Simulation summary

[r2SCAN+D3(BJ)] YAP (AlYO₃): unit-cell volume (Z = 4) = 201.6 Å³
[HSE06+D3(BJ)] Ti₂GeAsTe₂ [P4̄m2]: unit-cell volume (Z = 1) = 114.7 Å³, volume per atom = 19.11 Å³
[r²SCAN] shirokshinite (K₀.₅Na₀.₅MgSi₂O₅F): conventional cell volume = 482.4 Å³, number of atoms in the cell = 40
[r²SCAN] CdAg₂GeTe₄ [I4̄]: volume of the conventional unit cell = 516.2 Å³, number of atoms in the cell = 16
[r²SCAN] AuV₃N [Pm3̄m]: unit cell volume = 63.70 Å³, number of atoms in the cell = 5
[PET-OMAD-S (machine-learned potential)] TiSi₂C₃ [I4̄m2]: unit cell volume = 134.6 Å³, number of formula units Z = 2
[LDA] Sc7YN8 [Cmmm]: unit cell volume (32 atoms) = 362.1 Å³
[GGA-PBEsol] ordered Mg₀.₂₅Cd₀.₅Zn₀.₂₅S [P3m1]: unit cell volume = 182.7 Å³, number of atoms in the cell = 8
[HSE] NbNaO₂ [P6₃/mmc]: unit cell volume = 86.48 Å³, number of formula units Z = 2
[r²SCAN] AuMgF₃ [Pm3̄m]: cell volume (Z = 1) = 60.41 Å³
[PET-OMat-S+D3(BJ) (machine-learned potential)] Zn₂SiO₄-III [Pnma]: unit cell volume (28 atoms) = 352.9 Å³
[GGA-PBEsol] rock-salt CaS [Fm3̄m]: conventional cell volume = 179.5 Å³, number of formula units Z = 4
[MACE-MPA-0 (machine-learned potential)] W3C [Pnma]: volume of the conventional unit cell (16 atoms) = 210.4 Å³
[r2SCAN+rVV10] Ag₄TeS₅ [I4/m]: volume of the conventional unit cell = 381.8 Å³, number of formula units Z = 2
[r2SCAN+SOC] PbS [F4̄3m]: unit cell volume = 286.8 Å³, number of formula units Z = 4, volume per atom = 35.84 Å³
[r²SCAN] MgZn3S2Se2 [P3m1]: unit cell volume = 175.3 Å³, number of formula units Z = 1